When 66.7SiO2–26.7B2O3–6.7P2O5 glass (mol%) is calculated with r2SCAN+rVV10 (remark: a learned potential made the glass), the longitudinal sound velocity v_l is 5.27 km/s and the transverse acoustic velocity is 3.12 km/s.